Simulation summary

compound, symmetry, method, result
BeTi6Ge2, P-62m, r2SCAN, shear modulus G 86 GPa; tensile modulus 213 GPa
ScFePt6, P4/mmm, r2SCAN, shear modulus G 97.6 GPa; tensile modulus 257 GPa; transverse contraction ratio 0.32; density 17.3 g cm⁻³; hydrostatic bulk modulus 232 GPa; universal elastic anisotropy index 0.42
Ag2Al3, Immm, r2SCAN, shear modulus G 28.7 GPa; tensile modulus 78.5 GPa; transverse contraction ratio 0.37; density 6.03 g cm⁻³; hydrostatic bulk modulus 99.6 GPa; universal elastic anisotropy index 1.3
C10H8N6O4Tl2, P21/c, r²SCAN+rVV10, shear modulus G 6.9 GPa; tensile modulus 18.7 GPa; transverse contraction ratio 0.36; density 3.42 g cm⁻³; hydrostatic bulk modulus 18.8 GPa; universal elastic anisotropy index 6.0